Calculated properties

At the HSE level, Sn on In's site next to a vacancy of In in InGaZnO4 (space group P2/m) (an ordered alloy) shows a transition level ε(2−/−) measured from the VBM of 1.22 eV and a transition level ε(2−/−) measured down from the CBM of 1.76 eV.
At the HSE level, orthorhombic Sc3BSe6 (space group Cmc2_1) shows a calculated smallest direct gap of 1.91 eV and a calculated energy gap including spin-orbit interaction of 1.85 eV.